DFT results

amorphous (ZrO2)0.649(TiO2)0.213(La2O3)0.064(HfO2)0.074
functional: r²SCAN with HSE06's shift
remark: a learned potential made the glass
calculated optical gap E_opt from Tauc extrapolation: 4.503 eV
index of refraction (n) for 633 nm light: 2.186

monoclinic HfNp2UN4 in No. 10
functional: r2SCAN
resistivity–mean free path product along the worst axis: 38.1 ×10⁻¹⁶ Ω m²

tetragonal Ir3RuCa2Ge4 in No. 115
functional: r2SCAN
DOS at E_F: 0.42 per eV per atom

MnPd6Cu in P4/mmm
functional: r2SCAN
formation energy from the elements: -0.2 eV atom⁻¹

triclinic Nb2Te9 in No. 2
functional: r²SCAN+rVV10
electron mass 10° off the a-axis: 0.47 m₀
effective mass of electrons at an angle of 12° to the crystallographic b axis: 1.7 m₀
m_e* at 15° from the ab-plane normal: 3.7 m₀

orthorhombic Bi3Rh4Sr2 in No. 64
functional: r2SCAN
average Bader charge of Sr: 1.34 e
average Bader charge of Rh: -0.70 e
average Bader charge of Bi: 0.04 e

triclinic C8H16Cl2CuHg2N8 in No. 2
functional: r²SCAN+rVV10
Θ_CW: -0.63 K

Sc4FeIn3 in P4/mmm
functional: r2SCAN
PDOS(E_F) of scandium 3d orbitals per eV per atom of Sc: 0.61
PDOS(E_F) of iron 3d orbitals per eV per atom of Fe: 1.00
PDOS(E_F) of indium 5s orbitals per eV per atom of In: 0.021
PDOS(E_F) of indium 5p orbitals per eV per atom of In: 0.19

ScGeSbO6 in P42nm, at 600 K
functional: r2SCAN
median mean free path Λ of thermal energy carriers: 27 nm
median group velocity of heat-carrying phonons: 4.0 km/s
median lifetime of heat-carrying phonons: 5.7 ps

tetragonal Ag2WS4 (silver tungsten sulfide) in No. 121
functional: r²SCAN+rVV10
ρ_calc: 5.227 g/cm^3
mean nearest-neighbor separation: 2.318 Å
unit cell dimension a: 5.911 Å
c-axis lattice parameter: 9.598 Å
average distance from the S site to its 3 nearest neighbors: 2.426 Å

monoclinic Sn5Co2Y4 in No. 12
functional: r2SCAN
elastic shear modulus: 42.3 GPa
Young's modulus: 106 GPa
ν: 0.26
ρ_calc: 6.84 g/cm^3
bulk modulus −V(∂P/∂V): 72.5 GPa
Ranganathan–Ostoja-Starzewski anisotropy index: 0.21

monoclinic ScSi4B18C in No. 12, hole carriers
functional: r²SCAN with spin–orbit coupling
remark: The undoped crystal's own electrons and holes change the coefficient by 10 μV/K or more up to 10¹⁸ per cm³ at 900 K, and the second set's often at heavier doping and lower temperature too. Those values hang on the gap, and on giving electrons and holes the same relaxation time. r2SCAN usually makes a gap too narrow
300 K Seebeck coefficient when doped to 1e+18 carriers per cubic centimeter: 572 uV/K
300 K Seebeck coefficient when doped to 1e+19 carriers per cubic centimeter: 379 uV/K
300 K Seebeck coefficient when doped to 1e+20 carriers per cubic centimeter: 207 uV/K
300 K Seebeck coefficient when doped to 1e+21 carriers per cubic centimeter: 71 uV/K

rhombohedral MoCsCl6 in No. 160
functional: r²SCAN+U+rVV10 shifted to the HSE06 gap
coefficient of direct absorption for 589 nm light: 1.4 per μm
theoretical maximum power conversion efficiency of a 0.5 μm thick solar cell from direct absorption: 21.3 %

orthorhombic Al10Ir2Sr in No. 63
functional: r2SCAN
average Bader charge of Sr: 1.23 e
average Bader charge of Ir: -5.47 e
average Bader charge of Al: 0.97 e

Ti2O3 (01-12)/Ta2O5 (100) interface
functional: r²SCAN+rVV10
remark: this method failed a lab check: work of separation
W_sep: 2.75 J/m2

Cs6H5F in C2/m
functional: r²SCAN+rVV10 shifted to the HSE06 gap
zero-frequency electronic refractive index: 1.68
electronic dielectric constant: 2.82
optical constant n at 589 nm: 1.73
optical anisotropy Δn in the long-wavelength limit: 0.001
Δn at 589 nm: 0.001
reciprocal dispersive power: 18